r²SCAN gives CsNaLiH3 (space group Cmcm) a formation enthalpy of -0.31 eV atom⁻¹.
r²SCAN predicts that ScCuIn5 (space group P4/mmm) has a formation enthalpy of -0.22 eV atom⁻¹.
OFR2 predicts that MoTa3Nb2C3 (space group P3m1) has a formation enthalpy of -0.57 eV atom⁻¹.
r2SCAN+rVV10 predicts that AgAlOSe (space group P4/nmm) has a formation enthalpy of -1.15 eV atom⁻¹.
TPSS gives KZn4As3 (space group P4/mmm) (remark: doubtful: it includes the strain energy of another functional's geometry) a formation enthalpy of -0.26 eV atom⁻¹.
HSEsol gives Cs2CuInCl6 (space group Fm-3m) a formation enthalpy of -1.54 eV atom⁻¹.
GGA-PBEsol predicts that ordered Ba0.25Sr0.75S (space group P4/mmm) has a formation enthalpy of -2.18 eV atom⁻¹.
r2SCAN+U predicts that Ba2NbVO6 (space group I4/mmm) has a formation enthalpy of -3.16 eV atom⁻¹.